CdZrO3 [Pnma] was studied in DFT-PBEsol, where its E_form equals -2.49 eV atom⁻¹.

Within DFT-PBEsol, Cs2Ca2PAs [Pmma] is found to have a relative energy E_rel (reference: P4mm ordering) of -0.751 meV atom⁻¹.